* ordered CsTaTe1.5S1.5 (space group #38): r²SCAN+rVV10 unit cell volume (20 atoms) 627.6 Å³
* BiLaNaSb (space group #129): r²SCAN+rVV10 unit-cell volume 242.4 Å³, number of atoms in the cell 8
* V2Hf2C3N (space group #166): HSE conventional cell volume (hexagonal axes) 249.3 Å³, number of atoms in the cell 24
* chalcopyrite zinc silicon phosphide: r²SCAN unit cell volume (16 atoms) 302.7 Å³
* Hf3O (space group P6322): MACE-MPA-0 (machine-learned potential) volume of the unit cell (Z = 2) 137.5 Å³
* SnLa2BaO6 (space group #14): r²SCAN unit cell volume 326.2 Å³, number of atoms in the cell 20, volume per atom 16.31 Å³
* BeCd5S3Te3 (space group #8): r²SCAN unit cell volume 665.0 Å³, number of formula units Z 2, volume per atom 27.71 Å³
* AgBC4P3N (space group R3m): PET-MAD-S 1.6 (machine-learned potential) volume of the conventional unit cell (hexagonal axes) 761.7 Å³, number of atoms in the cell 30, volume per atom 25.39 Å³
* ordered LaGa0.5Al0.5Se3 (space group #12): DFT-LDA unit cell volume (20 atoms) 468.4 Å³
* GeBiSbTe4 (space group #119): GGA-PBEsol volume of the unit cell 440.6 Å³, number of formula units Z 2
* NbKTe2 (space group #166): r²SCAN cell volume V (hexagonal axes) 369.5 Å³, number of atoms in the cell 12
* lanthanum sesquiselenide (space group #62): HSE unit cell volume (Z = 4) 562.6 Å³
* Al2Cu2Pt (space group #12): EAM (force field) unit cell volume 138.1 Å³, number of formula units Z 2
* manganese carbodiimide (space group #166): HSE cell volume (hexagonal axes) 140.0 Å³, number of atoms in the cell 12, volume per atom 11.67 Å³
* Si5C3 (space group P-4m2): GGA-PBEsol unit-cell volume (8 atoms) 105.0 Å³
* SrRuSb2 (space group P4/nmm): r²SCAN+rVV10 volume of the unit cell (Z = 2) 209.7 Å³
* Ti5Si2N3 (space group Immm): r²SCAN cell volume (Z = 2) 243.0 Å³
* tetravanadium heptoxide (space group #2): r²SCAN cell volume (Z = 2) 220.2 Å³, volume per atom 10.01 Å³
* Ga2TmTe3 (space group #71): r²SCAN unit-cell volume 345.0 Å³, number of formula units Z 2
* La2NBi (space group P4/nmm): GGA-PBEsol volume of the unit cell 213.7 Å³, number of atoms in the cell 8, volume per atom 26.72 Å³
* Mg7Si4O16H2 (space group #5): rev-vdW-DF2 unit cell volume 548.1 Å³, number of atoms in the cell 58
* IrGaO4 (space group #14): r²SCAN unit cell volume 124.2 Å³, number of formula units Z 2
* Ge5Si (space group #156): Tersoff (force field) cell volume 133.0 Å³, number of formula units Z 1
* ZrNbMoN5 (space group P21): r²SCAN unit cell volume (32 atoms) 426.2 Å³, volume per atom 13.32 Å³
* TiRb2TeO6 (space group #225): r²SCAN cell volume V (Z = 4) 498.4 Å³, volume per atom 12.46 Å³
* Ga3Nb (space group #139): MACE-MPA-0 (machine-learned potential) volume of the conventional unit cell 126.2 Å³, number of formula units Z 2, volume per atom 15.77 Å³
* Be2BaN2 (space group #140): r²SCAN volume of the conventional unit cell (Z = 4) 268.8 Å³
* Os3ReB4 (space group #187): r²SCAN unit cell volume 82.96 Å³, number of atoms in the cell 8
* Al3Au2AgSc3 (space group #159): HSE cell volume 332.9 Å³, number of formula units Z 2
* ordered Zr0.8Ti0.2N (space group #166): r²SCAN volume of the unit cell (hexagonal axes, 30 atoms) 347.3 Å³
* yttrium oxyiodide (space group #129): PBE+D3(BJ) volume of the unit cell 139.4 Å³, number of atoms in the cell 6
* Ca2Mg10Al3Ga (space group C2): r²SCAN (remark: doubtful: it relaxed to a cell whose proportions differ from the given one's by over 8%) unit-cell volume (32 atoms) 766.1 Å³